Within HSE06+SOC, electrons in Y3In3ZrSe8 (space group R-3m) is found to have a peak relaxation-time-normalized power factor at 300 K of 6.6 ×10¹⁰ W/(m K² s), a peak relaxation-time-normalized power factor at 600 K of 13 ×10¹⁰ W/(m K² s) and a peak relaxation-time-normalized power factor at 900 K of 25 ×10¹⁰ W/(m K² s).
N-type conduction in zinc-blende magnesium selenide (space group F$\bar{4}$3m, #216) was studied in HSE06+SOC, where its maximum power factor per unit relaxation time (PF/τ) for Seebeck magnitudes ≥ 100 μV/K at 900 K equals 9.6 ×10¹⁰ W/(m K² s).
Hole-type charge carriers in cubic Cs$_{2}$SiF$_{6}$ (caesium hexafluorosilicate) (space group Fm$\bar{3}$m, #225) was studied in r²SCAN+SOC (remark: The holes are so heavy that they may hop rather than move in bands, which the calculation assumes), where its peak relaxation-time-normalized power factor at 300 K equals 0.93 ×10¹⁰ W/(m K² s), its peak relaxation-time-normalized power factor at 600 K equals 0.55 ×10¹⁰ W/(m K² s) and its peak relaxation-time-normalized power factor at 900 K equals 0.42 ×10¹⁰ W/(m K² s).
Holes in Ge2AsS2 (space group C2/m) was studied in r²SCAN+SOC (remark: The undoped crystal's own electrons and holes change the coefficient by 10 μV/K or more up to 10²¹ per cm³ at 300 K, up to 10²¹ at 600 K and up to 10²¹ at 900 K, and the second set's often at heavier doping and lower temperature too. Those values hang on the overlap, and on giving electrons and holes the same relaxation time. r2SCAN can close a real gap. HSE06 gives these bands no gap), where its peak relaxation-time-normalized power factor at 300 K equals 0.38 ×10¹⁰ W/(m K² s), its peak relaxation-time-normalized power factor at 600 K equals 1.4 ×10¹⁰ W/(m K² s) and its peak relaxation-time-normalized power factor at 900 K equals 2.7 ×10¹⁰ W/(m K² s).
N-type conduction in orthorhombic Sr$_{4}$GaTaO$_{8}$ (space group Cmmm, #65) was studied in r²SCAN+SOC, where its maximum power factor per unit relaxation time (PF/τ) for Seebeck magnitudes ≥ 100 μV/K at 300 K equals 6.4 ×10¹⁰ W/(m K² s).
Holes in ZnSiP (space group C2/m) was studied in r²SCAN+SOC (remark: The undoped crystal's own electrons and holes change the coefficient by 10 μV/K or more up to 10¹⁹ per cm³ at 300 K, up to 10²⁰ at 600 K and up to 10²⁰ at 900 K, and the second set's often at heavier doping and lower temperature too. Those values, of which some even have their sign reversed, hang on the overlap, and on giving electrons and holes the same relaxation time. r2SCAN can close a real gap. HSE06 gives these bands a gap of 0.37 eV), where its peak relaxation-time-normalized power factor at 300 K equals 4.2 ×10¹⁰ W/(m K² s), its peak relaxation-time-normalized power factor at 600 K equals 14 ×10¹⁰ W/(m K² s) and its peak relaxation-time-normalized power factor at 900 K equals 28 ×10¹⁰ W/(m K² s).
Within r²SCAN+SOC, n-type conduction in triclinic Ca$_{4}$TiN$_{4}$ (space group P$\bar{1}$, #2) is found to have a maximum power factor per unit relaxation time (PF/τ) for Seebeck magnitudes ≥ 100 μV/K at 600 K of 8.2 ×10¹⁰ W/(m K² s) and a maximum power factor per unit relaxation time (PF/τ) for Seebeck magnitudes ≥ 100 μV/K at 900 K of 15 ×10¹⁰ W/(m K² s).
Holes in Na2GeO3 (space group Cmc21) was studied in r²SCAN+SOC, where its peak relaxation-time-normalized power factor at 300 K equals 20 ×10¹⁰ W/(m K² s), its peak relaxation-time-normalized power factor at 600 K equals 22 ×10¹⁰ W/(m K² s) and its peak relaxation-time-normalized power factor at 900 K equals 19 ×10¹⁰ W/(m K² s).
N-type conduction in triclinic ZnGa$_{2}$Te$_{2}$S$_{2}$ (space group P1, #1) was studied in r²SCAN+SOC, where its maximum power factor per unit relaxation time (PF/τ) for Seebeck magnitudes ≥ 100 μV/K at 300 K equals 8.4 ×10¹⁰ W/(m K² s).
Hole-type charge carriers in orthorhombic CuSnIrS$_{4}$ (space group Imma, #74) was studied in HSE06+SOC, where its peak relaxation-time-normalized power factor at 300 K equals 12 ×10¹⁰ W/(m K² s), its peak relaxation-time-normalized power factor at 600 K equals 26 ×10¹⁰ W/(m K² s) and its peak relaxation-time-normalized power factor at 900 K equals 32 ×10¹⁰ W/(m K² s).
Within r²SCAN+SOC, hole-type charge carriers in cubic CaSnF$_{6}$ (space group Fm$\bar{3}$m, #225) (remark: The holes are so heavy that they may hop rather than move in bands, which the calculation assumes) is found to have a peak relaxation-time-normalized power factor at 300 K of 27 ×10¹⁰ W/(m K² s), a peak relaxation-time-normalized power factor at 600 K of 30 ×10¹⁰ W/(m K² s) and a peak relaxation-time-normalized power factor at 900 K of 29 ×10¹⁰ W/(m K² s).
Hole-type charge carriers in hexagonal MoTe$_{2}$ (molybdenum(IV) telluride) (space group P$\bar{6}$m2, #187) was studied in r²SCAN+SOC (remark: The undoped crystal's own electrons and holes change the coefficient by 10 μV/K or more up to 10¹⁹ per cm³ at 900 K, and the second set's often at heavier doping and lower temperature too. Those values hang on the gap, and on giving electrons and holes the same relaxation time. r2SCAN usually makes a gap too narrow. HSE06 gives these bands a gap of 1.25 eV), where its peak relaxation-time-normalized power factor at 300 K equals 5.3 ×10¹⁰ W/(m K² s), its peak relaxation-time-normalized power factor at 600 K equals 17 ×10¹⁰ W/(m K² s) and its peak relaxation-time-normalized power factor at 900 K equals 34 ×10¹⁰ W/(m K² s).
Hole-type charge carriers in trigonal Ba$_{2}$SrS$_{3}$ (space group P$\bar{3}$m1, #164) was studied in r²SCAN+SOC, where its peak relaxation-time-normalized power factor at 300 K equals 19 ×10¹⁰ W/(m K² s), its peak relaxation-time-normalized power factor at 600 K equals 50 ×10¹⁰ W/(m K² s) and its peak relaxation-time-normalized power factor at 900 K equals 66 ×10¹⁰ W/(m K² s).
Hole-type charge carriers in tetragonal ordered AlAs$_{0.5}$P$_{0.5}$ (space group P$\bar{4}$m2, #115) was studied in r²SCAN+SOC, where its maximum power factor per unit relaxation time (PF/τ) for Seebeck magnitudes ≥ 100 μV/K at 300 K equals 14 ×10¹⁰ W/(m K² s).
Within HSE06+SOC, hole-type charge carriers in orthorhombic Ag$_{2}$SnTeS$_{2}$ (space group Imm2, #44) is found to have a peak relaxation-time-normalized power factor at 300 K of 6.4 ×10¹⁰ W/(m K² s), a peak relaxation-time-normalized power factor at 600 K of 20 ×10¹⁰ W/(m K² s) and a peak relaxation-time-normalized power factor at 900 K of 40 ×10¹⁰ W/(m K² s).
Hole-type charge carriers in hexagonal perovskite Ba$_{3}$MgSb$_{2}$O$_{9}$ was studied in r²SCAN+SOC, where its peak relaxation-time-normalized power factor at 300 K equals 11 ×10¹⁰ W/(m K² s), its peak relaxation-time-normalized power factor at 600 K equals 21 ×10¹⁰ W/(m K² s) and its peak relaxation-time-normalized power factor at 900 K equals 27 ×10¹⁰ W/(m K² s).
Hole-type charge carriers in monoclinic LiAlCl$_{4}$ (lithium aluminum chloride) (space group P2$_{1}$/c, #14) was studied in r²SCAN+SOC (remark: The holes are so heavy that they may hop rather than move in bands, which the calculation assumes), where its peak relaxation-time-normalized power factor at 300 K equals 6.0 ×10¹⁰ W/(m K² s).
Hole-type charge carriers in monoclinic CuAlTe$_{2}$ (copper aluminum telluride) (space group Pm, #6) was studied in r²SCAN+SOC (remark: The undoped crystal's own electrons and holes change the coefficient by 10 μV/K or more up to 10¹⁸ per cm³ at 900 K, and the second set's often at heavier doping and lower temperature too. Those values hang on the gap, and on giving electrons and holes the same relaxation time. r2SCAN usually makes a gap too narrow. HSE06 gives these bands a gap of 1.30 eV), where its maximum power factor per unit relaxation time (PF/τ) for Seebeck magnitudes ≥ 100 μV/K at 300 K equals 4.1 ×10¹⁰ W/(m K² s) and its maximum power factor per unit relaxation time (PF/τ) for Seebeck magnitudes ≥ 100 μV/K at 600 K equals 24 ×10¹⁰ W/(m K² s).
Within r²SCAN+SOC, n-type conduction in monoclinic SrAlSiN$_{3}$ (space group P2$_{1}$, #4) is found to have a peak relaxation-time-normalized power factor at 300 K of 20 ×10¹⁰ W/(m K² s), a peak relaxation-time-normalized power factor at 600 K of 42 ×10¹⁰ W/(m K² s) and a peak relaxation-time-normalized power factor at 900 K of 63 ×10¹⁰ W/(m K² s).
Within r²SCAN+SOC, n-type conduction in hexagonal Ca$_{2}$NI (space group P6$_{3}$/mmc, #194) is found to have a peak relaxation-time-normalized power factor at 300 K of 12 ×10¹⁰ W/(m K² s), a peak relaxation-time-normalized power factor at 600 K of 30 ×10¹⁰ W/(m K² s) and a peak relaxation-time-normalized power factor at 900 K of 49 ×10¹⁰ W/(m K² s).
N-type conduction in hexagonal Rb$_{2}$S$_{2}$ (dirubidium disulfide) (space group P$\bar{6}$2m, #189) was studied in HSE06+SOC, where its maximum power factor per unit relaxation time (PF/τ) for Seebeck magnitudes ≥ 100 μV/K at 300 K equals 5.1 ×10¹⁰ W/(m K² s) and its maximum power factor per unit relaxation time (PF/τ) for Seebeck magnitudes ≥ 100 μV/K at 600 K equals 20 ×10¹⁰ W/(m K² s).
Within r²SCAN+SOC, holes in Ag2HfTeO6 (space group R3) (remark: The undoped crystal's own electrons and holes change the coefficient by 10 μV/K or more up to 10¹⁹ per cm³ at 900 K, and the second set's often at heavier doping and lower temperature too. Those values, of which some even have their sign reversed, hang on the gap, and on giving electrons and holes the same relaxation time. r2SCAN usually makes a gap too narrow. HSE06 gives these bands a gap of 2.31 eV) is found to have a peak relaxation-time-normalized power factor at 300 K of 22 ×10¹⁰ W/(m K² s), a peak relaxation-time-normalized power factor at 600 K of 23 ×10¹⁰ W/(m K² s) and a peak relaxation-time-normalized power factor at 900 K of 22 ×10¹⁰ W/(m K² s).
Within HSE06+SOC, hole-type charge carriers in monoclinic tungstic oxide (space group P2$_{1}$/c, #14) is found to have a peak relaxation-time-normalized power factor at 300 K of 20 ×10¹⁰ W/(m K² s), a peak relaxation-time-normalized power factor at 600 K of 50 ×10¹⁰ W/(m K² s) and a peak relaxation-time-normalized power factor at 900 K of 67 ×10¹⁰ W/(m K² s).
Within r²SCAN+SOC, n-type conduction in tetragonal Ba$_{2}$YNbO$_{6}$ (barium yttrium niobate) (space group I4/m, #87) is found to have a peak relaxation-time-normalized power factor at 300 K of 33 ×10¹⁰ W/(m K² s), a peak relaxation-time-normalized power factor at 600 K of 68 ×10¹⁰ W/(m K² s) and a peak relaxation-time-normalized power factor at 900 K of 97 ×10¹⁰ W/(m K² s).